First-principles data

## YScZn2 [Fm-3m]
DFT-r2SCAN results
convex hull distance ΔE_hull: 15 meV/atom
atomisation energy per atom: 3.15 eV per atom
DOS at the Fermi level: 0.85 per eV per atom
γ_band: 8.04 mJ/(mol K²)
mass density: 5.34 g/cm³